DFT results

We ran hybrid DFT (HSE06) on NbC (P6₃/mmc) and found that its unit cell volume (Z = 6) is 132.2 Å³ and its volume per atom is 11.02 Å³.
When Sn₂CGe (P-6m2) is calculated with r²SCAN+rVV10, the unit cell volume is 82.85 Å³, the number of atoms in the cell is 4 and the volume per atom is 20.71 Å³.